Within r²SCAN, Cr1 Li3 Pu2 S6 (C2/m) is found to have a mean atomic volume of 19.8 A^3/atom. Within MACE-MPA-0 (machine-learned potential), Al1 Au6 La2 (P-3m1) is found to have a mean atomic volume of 22.2 A^3/atom. La5Co2B6 (R-3m) was studied in r²SCAN, where its mean atomic volume equals 17.0 A^3/atom.